Simulation summary

Q: What does r²SCAN give for rhombohedral Ga2Pd3S2 [R-3m]?
A: The rigidity modulus is 28.5 GPa, the elastic modulus is 76.8 GPa, the Poisson ratio (ν) is 0.35, the calculated density is 7.27 g cm⁻³, the modulus of hydrostatic compression is 84.6 GPa and the A^U is 0.79.